DFT results

Calculations on rhombohedral YZr$_{2}$Co$_{9}$ (space group #160) with PBE yield a cell volume (hexagonal axes) of 492.5 Å³ and a number of formula units Z of 3.
Calculations on Pd4AuSn (space group C2/m) with r²SCAN+D3(BJ)+SOC yield a cell volume (12 atoms) of 189.2 Å³.
With r2SCAN, we obtain for BiHgO3 (space group R3) a cell volume (hexagonal axes) of 448.2 Å³ and a number of formula units Z of 6.
With MACE-MPA-0 (machine-learned potential), we obtain for tetragonal TiCoCu (space group #129) a cell volume of 78.35 Å³ and a number of atoms in the cell of 6.
Calculations on orthorhombic Sn (space group #69) with SCAN yield a cell volume (4 atoms) of 108.2 Å³ and a volume per atom of 27.05 Å³.
With r²SCAN+D3(BJ)-ATM, we obtain for In3Ga3AlAs7 (space group R3m) a cell volume (hexagonal axes) of 1046 Å³ and a number of formula units Z of 3.
Calculations on hexagonal YP$_{2}$ (space group #191) with r2SCAN yield a cell volume of 56.23 Å³, a number of atoms in the cell of 3 and a volume per atom of 18.74 Å³.
With vdW-DF3-opt2, we obtain for tetragonal Ag2 Be1 Hf1 S4 (space group I-42m, #121) a cell volume of 333.8 Å³ and a number of formula units Z of 2.
Calculations on Ag2ZnSnO4 (space group C2/m) with PBE yield a cell volume of 225.3 Å³ and a number of atoms in the cell of 16.
With HSE03, we obtain for cubic ZrC a cell volume (8 atoms) of 103.4 Å³.
Calculations on tetragonal Nb$_{2}$Si (space group #140) with r2SCAN yield a cell volume of 195.6 Å³, a number of formula units Z of 4 and a volume per atom of 16.30 Å³.
With PBEsol, we obtain for Ti3Cu (space group P4/mmm) a cell volume of 60.90 Å³, a number of formula units Z of 1 and a volume per atom of 15.22 Å³.
Calculations on orthorhombic V$_{2}$Pd$_{3}$Pt$_{3}$ (space group #47) with PBEsol yield a cell volume of 113.6 Å³, a number of atoms in the cell of 8 and a volume per atom of 14.20 Å³.
With r2SCAN, we obtain for cubic BaLaCrTcO$_{6}$ (space group #216) a cell volume (Z = 4) of 496.0 Å³.
With r2SCAN, we obtain for Al4SiO8 (space group P-4m2) a cell volume of 115.8 Å³ and a number of formula units Z of 1.
With LDA, we obtain for orthorhombic HfSb$_{3}$ (space group #63) a cell volume (Z = 4) of 380.2 Å³.
Calculations on orthorhombic TiTa$_{6}$W$_{5}$ (space group #71) with EAM (force field) yield a cell volume (24 atoms) of 407.3 Å³.
Calculations on Cu2O (space group Pn-3m) with PBE yield a cell volume of 80.71 Å³, a number of atoms in the cell of 6 and a volume per atom of 13.45 Å³.
With optB88-vdW, we obtain for trigonal CsNaZrF$_{6}$ (space group #149) a cell volume (9 atoms) of 190.1 Å³.
Calculations on orthorhombic NbSbS$_{4}$ (space group #35) with r²SCAN+rVV10 yield a cell volume of 310.2 Å³ and a number of atoms in the cell of 12.
With r²SCAN+rVV10, we obtain for orthorhombic AgAuRu$_{2}$Se$_{5}$ (space group #29) a cell volume (72 atoms) of 1319 Å³.
With PBE, we obtain for tetragonal MoO$_{2}$Cl$_{2}$ (space group #127) a cell volume of 531.6 Å³, a number of atoms in the cell of 20 and a volume per atom of 26.58 Å³.
With r2SCAN, we obtain for Hf2RhIr (space group Fm-3m) a cell volume (16 atoms) of 275.7 Å³ and a volume per atom of 17.23 Å³.
Calculations on FeB-type MnB (space group #62) with PBE yield a cell volume of 66.69 Å³, a number of formula units Z of 4 and a volume per atom of 8.336 Å³.
Calculations on monoclinic Au$_{7}$Al$_{5}$ (space group #12) with r2SCAN yield a cell volume (24 atoms) of 402.7 Å³.
With PBE, we obtain for tetragonal Ba$_{2}$AgInO$_{4}$ (space group #123) a cell volume (Z = 1) of 153.3 Å³ and a volume per atom of 19.17 Å³.
With PBEsol, we obtain for CuAl (space group Pm-3m) a cell volume of 26.04 Å³ and a number of formula units Z of 1.
With HSE06, we obtain for tetragonal HoAgTe$_{2}$ (space group #113) a cell volume (8 atoms) of 235.8 Å³ and a volume per atom of 29.47 Å³.
With r²SCAN+rVV10, we obtain for CdGa4Sb4Te (space group Cm) a cell volume of 591.8 Å³ and a number of atoms in the cell of 20.
With r2SCAN, we obtain for orthorhombic Na$_{2}$CuAs (space group #63) a cell volume (Z = 4) of 332.9 Å³.
With r²SCAN+rVV10, we obtain for orthorhombic Tl$_{2}$TiO$_{3}$ (space group #62) a cell volume of 433.0 Å³ and a number of atoms in the cell of 24.
With rVV10, we obtain for W2O2ClF5 (space group C2/m) a cell volume (20 atoms) of 288.5 Å³.